Calculated properties

## MgBeSn2P4 (I-4), (110) surface, ending in BeSnP2 over P, from the bulk band edges
HSE06 results
surface IP: 5.96 eV

## CdAgRbSe$_2$ (Cmme)
r2SCAN+rVV10 results
V$_{zz}$ at the Cd nucleus: 4.11 ×10²¹ V/m²
(V$_{xx}$ − V$_{yy}$)/V$_{zz}$ at the Cd site: 0.89
V$_{zz}$ at the Se nucleus: 7.46 ×10²¹ V/m²
(V$_{xx}$ − V$_{yy}$)/V$_{zz}$ at the Se site: 0.85

## RuZrI$_6$ (P31m)
r2SCAN+rVV10 results
valence-band separation E$_{v1}$ − E$_{v2}$: 0.00 eV

## Se-Ge glass (37 at.% Ge, balance Se)
r2SCAN+rVV10 results
remark: a learned potential made the glass
density ρ: 4.328 g cm⁻³
Young modulus: 19.196 GPa
mean number of nearest neighbours: 2.710
average bond length d$_{avg}$: 2.393 Å
E$_{form}$: -0.192 eV atom⁻¹